r²SCAN run on a-Al₂O₃/largely disordered BeRe interface, interfacial oxygen 4.5 nm⁻² (remark: a learned potential made the glass) finished: work function Φ of the detached electrode = 4.854 eV
r²SCAN+U run on GeV3O9 [P4/ncc] finished: density = 3.37 g/cm^3, signed distance to the hull of all other phases (positive above) = 35 meV atom⁻¹
r²SCAN+rVV10 run on BiTl₃Sb₂Te₆ [#12] finished: electron DOS mass m_de = 0.13 m₀, effective density of states for electrons at room temperature = 1.1e+18 cm^-3, energy difference between the first and second conduction bands = 0.51 eV, effective mass of a hole (m*_h) = 0.13 m₀, m_dh* = 0.11 m₀, hole effective density of states (Nv) at room temperature = 9.8e+17 cm^-3
r²SCAN run on In₂Ag₄MgCa [#166] finished: ω_p = 6.07 eV, root-mean-square Fermi velocity = 9.00 ×10⁵ m/s, resistivity–mean free path product (ρλ) = 13.2 ×10⁻¹⁶ Ω m², smallest principal plasma frequency = 5.67 eV, largest principal plasma frequency = 6.26 eV, ρ_0λ along the best axis = 12.5 ×10⁻¹⁶ Ω m²
GGA-PBEsol run on PtTlAsO₆ [#149] (remark: without LO-TO splitting) finished: highest-frequency Γ mode without LO–TO splitting = 662 cm^-1
PET-OMat-S (machine-learned potential) run on TiCa₂GeO₆ [#225] finished: longitudinal sound velocity v_l (polycrystalline) = 8.489 km s⁻¹, transverse wave speed c_T in a polycrystalline solid = 4.882 km s⁻¹, Debye temperature Θ_D from the average sound velocity = 719.9 K
r²SCAN+rVV10 with HSE06 band edges run on InAgTeSe [#24], tellurium vacancy, Δμ at the growth limit of lowest defect ΔH_f finished: formation energy E_f of the defect with charge +2 for a Fermi level at the top of the valence band = 1.38 eV, formation energy E_f of the defect with charge 0 for a Fermi level at the top of the valence band = 1.73 eV, formation energy E_f of the defect with charge -2 for a Fermi level at the top of the valence band = 3.50 eV
r²SCAN+rVV10 run on CH₅ClNO₃PZn [#14] finished: rms vibrational amplitude of chlorine along a single axis at T = 0 K = 0.066 Å
r²SCAN run on Fe₂TaSc [#225] (remark: metallic, and in good metals electrons carry most of the heat) finished: B/G ratio = 1.41, longitudinal wave speed c_L = 4.82 km s⁻¹, v_t = 2.91 km s⁻¹, average elastic wave velocity v_m = 3.22 km s⁻¹, Debye temperature T_D = 394 K, glass limit of κ_lat = 1.0 W/m-K
MS2 run on gallium orthotantalate [#65] finished: harmonic average of the effective mass of holes over crystal directions = 1.756 m₀
r²SCAN + SOC run on NbBaF₇ [#11], electrons (remark: The electrons are so heavy that they may hop rather than move in bands, which the calculation assumes) finished: thermoelectric power at 900 K and a carrier density of 1e+18 cm⁻³ = -860 μV/K, thermoelectric power at 900 K and a carrier density of 1e+19 cm⁻³ = -661 μV/K, thermoelectric power at 900 K and a carrier density of 1e+20 cm⁻³ = -462 μV/K, thermoelectric power at 900 K and a carrier density of 1e+21 cm⁻³ = -262 μV/K
r²SCAN run on Sn₃CuYb₅ [#193] finished: PDOS(E_F) of ytterbium 5d orbitals per eV per atom of Yb = 0.47, PDOS(E_F) of ytterbium 4f orbitals per eV per atom of Yb = 2.97, PDOS(E_F) of copper 3d orbitals per eV per atom of Cu = 0.12, PDOS(E_F) of tin 5s orbitals per eV per atom of Sn = 0.013, PDOS(E_F) of tin 5p orbitals per eV per atom of Sn = 0.61